Calculated properties

r²SCAN predicts that ZrFeGe2 (Pbam) has a net magnetic moment μ of 0.00 Bohr magnetons per atom.